DFT results

crystal; space group; theory; result
rhombohedral CaAl₂Sb₂O₇; No. 155; r2SCAN; unit-cell volume (hexagonal axes, 36 atoms) 546.1 Å³
NaLiTi4O8; F-43m; PBEsol; "unit cell volume 613.6 Å³; number of formula units Z 4"